Calculated properties

According to PBEsol, the (102) surface of Ca5Ni2Sb in I4/mcm (no spin) has a workfunction of 2.98 eV.

According to LDA, the (100) surface plane of K4Nb9O16 in Fmm2 has a workfunction of 2.45 eV.

According to r²SCAN, the (110) surface plane of MnPtZn2 in Fm-3m has a workfunction of 4.66 eV.

According to r²SCAN, the (101) surface of SrAg2GeSi in I4mm (ending in half a plane of Sr over Ag and Ge) has a workfunction of 2.52 eV.

At the r²SCAN level, the (11-20) surface plane of Ti2IrGa3 in P63/mmc shows a workfunction of 4.24 eV.

According to r²SCAN, the (0001) surface plane of Sc2RuAl3 in P63/mmc (terminated by Sc over Ru) has a workfunction of 3.81 eV.

At the r²SCAN level, the (100) surface of Ba4Sr4Ca5 in I4/m (7.4 Å film) shows a workfunction of 2.32 eV.

At the optPBE-vdW level, the (10-10) surface of La3Au2Ag3 in P-62m (12.9 Å film) shows a workfunction of 3.23 eV.